According to r2SCAN+rVV10, In2AuSe (space group Cmc21, #36) has an occupied Se 4p band center relative to the Fermi level of -3.59 eV.